crystal	symmetry	theory	result
Ca3Ni3Al	Cmcm	r2SCAN	volume of the unit cell 562.0 Å³; number of formula units Z 4; volume per atom 20.07 Å³
AlTiO3	Cc	r2SCAN+U	volume of the unit cell 192.4 Å³; number of formula units Z 4
AlInPBi	Pmm2	LDA	volume of the unit cell 111.3 Å³; number of atoms in the cell 4
LiMg2InS4	P2/m	r2SCAN	volume of the unit cell 144.4 Å³; number of atoms in the cell 8